Simulation summary

Task: estimate the r2SCAN result for rhombohedral SrCa2La in R-3m, #166.
Answer: net magnetic moment per formula unit 0.00 μB

Q: What does r2SCANh give for triclinic Mg24Ti5RuN24 in P1, #1?
A: The magnetic moment is 0.00 μB per formula unit.

Task: estimate the r2SCAN+rVV10 result for rhombohedral NiC6I2 in R-3m, #166 (remark: the magnetic order is undecided).
Answer: net moment 1.99 μB/formula unit

Task: estimate the r2SCAN result for orthorhombic La4BiO4Br in Imma, #74.
Answer: total spin moment 0.00 μB/formula unit

Q: What does r2SCAN give for trigonal Al4GeSe3 in P-3m1, #164?
A: The magnetic moment per formula unit is 0.00 μB.

Q: What does r2SCAN+rVV10 give for monoclinic RbCuCrTe2S in P2_1/m, #11?
A: The magnetic moment is 2.72 μB per formula unit.

Q: What does r2SCAN give for tetragonal BaPdBN in P4/nmm, #129?
A: The magnetic moment is 0.00 μB/formula unit.

Q: What does r2SCANh give for BiGa31O48 in P1?
A: The net moment per formula unit is 0.00 μB.

Q: What does r2SCAN+rVV10 give for rhombohedral gallium(III) fluoride?
A: The total magnetic moment is 0.00 μB per formula unit.

Task: estimate the PBE0 result for B2 zirconium cobalt in Pm-3m, #221.
Answer: magnetic moment per formula unit 1.0 μB

Q: What does r2SCAN+U+rVV10 give for C22H34CoN2O20Zn in P-1?
A: The magnetic moment is 3.00 μB per formula unit.

Q: What does r2SCAN give for tetragonal Pt4SiH2 in P4/mmm, #123?
A: The net moment is 0.00 μB per formula unit.

Q: What does r2SCAN give for hexagonal BiZr3Te2 in P-62m, #189?
A: The total spin moment is 0.00 μB/formula unit.

Q: What does r2SCAN give for orthorhombic Sr3PO4N in Fmm2, #42?
A: The magnetic moment is 0.00 μB/formula unit.

Q: What does revPBE+D3 give for Co2FeSi in Fm-3m?
A: The net magnetic moment is 5.4 μB per formula unit.

Q: What does r2SCAN give for orthorhombic gadolinium tritelluride in Cmcm, #63?
A: The total magnetic moment is 0.00 μB/formula unit.

Q: What does r2SCAN+rVV10 give for triclinic Mo2Sb3P2 in P1, #1?
A: The magnetic moment is 0.00 μB/formula unit.

Q: What does r2SCAN+rVV10 give for orthorhombic ZrNbMoS5 in Cmcm, #63?
A: The magnetic moment is 0.00 μB per formula unit.

Q: What does r2SCAN give for cubic Hf3NbO in Pm-3m, #221?
A: The total spin moment is 0.00 μB/formula unit.

Task: estimate the r2SCAN+rVV10 result for Ti2N2ClF in P21/m.
Answer: net moment 0.00 μB/formula unit

Task: estimate the PBE result for monoclinic gallium monotelluride in C2/m, #12.
Answer: magnetic moment 0.00 μB per formula unit

Task: estimate the r2SCAN+U result for trigonal Ca2MnF6 in P-3m1, #164.
Answer: net magnetic moment per formula unit 0.00 μB

Q: What does OFR2 give for hexagonal TiFeIr6 in P-6m2, #187 (remark: not the ground state)?
A: The magnetic moment per formula unit is 2.43 μB.

Task: estimate the r2SCAN result for cubic LiCoAl2 in Fm-3m, #225.
Answer: magnetic moment 0.00 μB per formula unit